LaAgOS [P4bm] by r2SCAN shifted to the HSE06 gap => ordinary index no at 589 nm (E ⊥ c) 2.59, refractive index along the c axis at 589 nm 2.61
CaMg6MnO8 [P4/mmm] by r2SCAN+U shifted to the HSE06 gap => ordinary index no at 589 nm (E ⊥ c) 1.81, refractive index along the c axis at 589 nm 1.79
UCs4Se5 [I4] by r2SCAN shifted to the HSE06 gap with spin–orbit coupling => ordinary index no at 589 nm (E ⊥ c) 2.44, refractive index along the c axis at 589 nm 2.43
BiSr3As [Pmmn] by r2SCAN shifted to the HSE06 gap with spin–orbit coupling => na(589 nm) 3.34, nb(589 nm) 3.49, refractive index along the c axis at 589 nm 3.61
C8H8CdN6S2 [P21/c] by r2SCAN+rVV10 shifted to the HSE06 gap => refractive index at 27° from [001] at a wavelength of 589 nm 1.70, RI at 589 nm (vibration direction 45° from a) 1.82, nb(589 nm) 2.02
KClO2 [Cmcm] by r2SCAN shifted to the HSE06 gap => na(589 nm) 1.82, nb(589 nm) 1.61, refractive index along the c axis at 589 nm 1.49
Bi3CaO4Br3 [I4mm] by r2SCAN+rVV10 shifted to the HSE06 gap => ordinary index no at 589 nm (E ⊥ c) 2.53, refractive index along the c axis at 589 nm 2.41
CrLi3F6 [C2/c] by r2SCAN+U shifted to the HSE06 gap => RI at 589 nm (vibration direction 13° from a) 1.45, refractive index at 18° from [001] at a wavelength of 589 nm 1.47, nb(589 nm) 1.47
LuNpO4 [P4/mmm] by r2SCAN shifted to the HSE06 gap => ordinary index no at 589 nm (E ⊥ c) 2.80, refractive index along the c axis at 589 nm 2.29
CsCl4 [P21/c] by r2SCAN+rVV10 shifted to the HSE06 gap => refractive index at 42° from [001] at a wavelength of 589 nm 1.59, nb(589 nm) 2.22, RI at 589 nm (vibration direction 17° from a) 2.34
CuYSrTeSe2 [Cmcm] by r2SCAN+rVV10 shifted to the HSE06 gap => na(589 nm) 2.88, nb(589 nm) 2.79, refractive index along the c axis at 589 nm 2.94
PrSI [R-3m] by r2SCAN+rVV10 shifted to the HSE06 gap => ordinary index no at 589 nm (E ⊥ c) 2.37, refractive index along the c axis at 589 nm 2.30
Ag6BaTe4 [Cm] by r2SCAN+rVV10 shifted to the HSE06 gap => nb(589 nm) 3.67, principal refractive index at 589 nm (axis nearly normal to the ab plane) 3.86, RI at 589 nm (vibration direction 7° from a) 4.23
Tl3KRb2F6 [C2/m] by r2SCAN shifted to the HSE06 gap => refractive index at 34° from [001] at a wavelength of 589 nm 1.74, RI at 589 nm (vibration direction 48° from a) 1.79, nb(589 nm) 1.79
CeLaAsO2 [I4mm] by r2SCAN shifted to the HSE06 gap => ordinary index no at 589 nm (E ⊥ c) 1.62, refractive index along the c axis at 589 nm 1.54
InAg2CsBr6 [R3] by r2SCAN+rVV10 shifted to the HSE06 gap => ordinary index no at 589 nm (E ⊥ c) 2.09, refractive index along the c axis at 589 nm 2.10
RbP3O8 [P-3] by r2SCAN shifted to the HSE06 gap => ordinary index no at 589 nm (E ⊥ c) 1.59, refractive index along the c axis at 589 nm 1.61
PdS2O5 [Cmcm] by r2SCAN+rVV10 shifted to the HSE06 gap => na(589 nm) 1.94, nb(589 nm) 2.08, refractive index along the c axis at 589 nm 2.05
C21H14O2Se [P1] by r2SCAN+rVV10 shifted to the HSE06 gap => refractive index at 39° from [001] at a wavelength of 589 nm 1.74, refractive index at 51° from [001] at a wavelength of 589 nm 2.07, RI at 589 nm (vibration direction 42° from a) 2.17
ScBi3S6 [R-3] by r2SCAN shifted to the HSE06 gap with spin–orbit coupling => ordinary index no at 589 nm (E ⊥ c) 4.37, refractive index along the c axis at 589 nm 3.96
AuBa2F6 [Cmce] by r2SCAN shifted to the HSE06 gap => na(589 nm) 1.68, nb(589 nm) 1.69, refractive index along the c axis at 589 nm 1.63
UBeSr2S5 [Cmc21] by r2SCAN shifted to the HSE06 gap => na(589 nm) 2.96, nb(589 nm) 2.40, refractive index along the c axis at 589 nm 2.34
TbPbKCl6 [P-31c] by r2SCAN+rVV10 shifted to the HSE06 gap => ordinary index no at 589 nm (E ⊥ c) 1.83, refractive index along the c axis at 589 nm 1.77
beta-HfNI by r2SCAN shifted to the HSE06 gap with spin–orbit coupling => ordinary index no at 589 nm (E ⊥ c) 2.71, refractive index along the c axis at 589 nm 2.72
GaAsO4 [C2221] by r2SCAN shifted to the HSE06 gap => na(589 nm) 1.65, nb(589 nm) 1.65, refractive index along the c axis at 589 nm 1.68
Ni2ZnAgF8 [C2/m] by r2SCAN+U shifted to the HSE06 gap => RI at 589 nm (vibration direction 41° from a) 1.60, refractive index at 44° from [001] at a wavelength of 589 nm 1.84, nb(589 nm) 1.92
C12H16O2 [P-1] by r2SCAN+rVV10 shifted to the HSE06 gap => RI at 589 nm (vibration direction 5° from a) 1.60, refractive index at 22° from [001] at a wavelength of 589 nm 1.65, refractive index for 589 nm light polarised at an angle of 39° to the b-axis 1.71
MnH3C7O3 [P-1] by r2SCAN+rVV10 shifted to the HSE06 gap => RI at 589 nm (vibration direction 47° from a) 1.90, refractive index for 589 nm light polarised at an angle of 32° to the b-axis 1.92, refractive index at 38° from [001] at a wavelength of 589 nm 2.09
NOClF4 [I4cm] by r2SCAN+rVV10 shifted to the HSE06 gap => ordinary index no at 589 nm (E ⊥ c) 1.76, refractive index along the c axis at 589 nm 1.92
TiCs2I4Cl2 [C2/m] by r2SCAN+rVV10 shifted to the HSE06 gap => RI at 589 nm (vibration direction 44° from a) 2.30, refractive index at 36° from [001] at a wavelength of 589 nm 2.71, nb(589 nm) 4.47
WOBr4 [I4] by r2SCAN+rVV10 shifted to the HSE06 gap => ordinary index no at 589 nm (E ⊥ c) 3.96, refractive index along the c axis at 589 nm 2.66
C12H12Cl4N2Pt [P-1] by r2SCAN+rVV10 shifted to the HSE06 gap => refractive index at 46° from [001] at a wavelength of 589 nm 1.73, refractive index for 589 nm light polarised at an angle of 38° to the b-axis 2.09, 589 nm index of refraction with vibration direction approximately normal to (100) 2.51